compound, space group, system, functional, remark, "E − E(R-3 order, 67% unlike pairs) [meV/atom]"
Ba1 Ga2 Ge1 O6, R3, R3 order with 33% unlike pairs, WC, doubtful: it includes the strain energy of another functional's geometry, 82.59